Computed values

r²SCAN run on Ta2Nb2C3 [C2/m] finished: G = 151 GPa, modulus of elasticity = 382 GPa, Poisson's ratio ν = 0.26, density = 11.1 g cm⁻³, bulk modulus = 263 GPa, A^U = 0.22
r²SCAN run on Ta4MoRh [P4/mmm] finished: G = 77.9 GPa, modulus of elasticity = 210 GPa, Poisson's ratio ν = 0.35, density = 15.2 g cm⁻³, bulk modulus = 235 GPa, A^U = 0.15
r²SCAN run on Ca8Mg2Ag [C2/m] finished: G = 8.8 GPa, modulus of elasticity = 23.2 GPa, Poisson's ratio ν = 0.32, density = 2.03 g cm⁻³, bulk modulus = 22.1 GPa, A^U = 0.62
r²SCAN run on Ca4SnSb [P4/mmm] finished: G = 22.0 GPa, modulus of elasticity = 54.6 GPa, Poisson's ratio ν = 0.24, density = 3.21 g cm⁻³, bulk modulus = 35.6 GPa, A^U = 0.22
r²SCAN run on BaCa2YAu4 [R-3m] finished: G = 19.1 GPa, modulus of elasticity = 49.6 GPa, Poisson's ratio ν = 0.30, density = 8.70 g cm⁻³, bulk modulus = 34.7 GPa, A^U = 1.5
r²SCAN run on B2 LuAu [Pm-3m] finished: G = 41.0 GPa, modulus of elasticity = 109 GPa, Poisson's ratio ν = 0.33, density = 14.4 g cm⁻³, bulk modulus = 107 GPa, A^U = 0.14
r2SCAN+rVV10 run on Sr2InS4 [P-1] finished: G = 20.0 GPa, modulus of elasticity = 51.6 GPa, Poisson's ratio ν = 0.29, density = 3.95 g cm⁻³, bulk modulus = 41.0 GPa, A^U = 1.0
r2SCAN+rVV10 run on ordered Cd0.25Zn0.75Se [Amm2] finished: G = 24.0 GPa, modulus of elasticity = 64.0 GPa, Poisson's ratio ν = 0.33, density = 5.43 g cm⁻³, bulk modulus = 63.3 GPa, A^U = 0.87
r²SCAN run on Ti8NiZn3 [P4/mmm] finished: G = 58.2 GPa, modulus of elasticity = 152 GPa, Poisson's ratio ν = 0.30, density = 5.63 g cm⁻³, bulk modulus = 128 GPa, A^U = 2.4
r²SCAN run on Sm-type Y finished: G = 27.6 GPa, modulus of elasticity = 67.6 GPa, Poisson's ratio ν = 0.23, density = 4.41 g cm⁻³, bulk modulus = 41.1 GPa, A^U = 0.24 [lab value: Y (P63/mmc): bulk modulus = 40.7 GPa; Y (hcp, P63/mmc): Young's modulus = 64.8 GPa, Poisson's ratio = 0.258, density = 4.469 g/cm³ (300 K); Y (hexagonal, P63/mmc): shear modulus = 25.6 GPa]
r2SCAN+rVV10 run on La4BiAs2Se [P2/m] finished: G = 39.2 GPa, modulus of elasticity = 98.4 GPa, Poisson's ratio ν = 0.26, density = 6.69 g cm⁻³, bulk modulus = 67.1 GPa, A^U = 1.2
GGA-PBEsol run on SrCuZn2 [R-3m] finished: G = 22 GPa, modulus of elasticity = 58 GPa
r²SCAN run on Ca2MgTeO6 [C2/m] finished: G = 73 GPa, modulus of elasticity = 187 GPa
GGA-PBEsol run on LaCd2 [P6/mmm] finished: G = 29 GPa, modulus of elasticity = 73 GPa
r²SCAN run on Fe5IrSi2 [P-4m2] finished: G = 64 GPa
r²SCAN run on Ta6VRu5 [Cmmm] finished: G = 84.2 GPa, modulus of elasticity = 228 GPa, Poisson's ratio ν = 0.35, density = 14.6 g cm⁻³, bulk modulus = 260 GPa, A^U = 0.26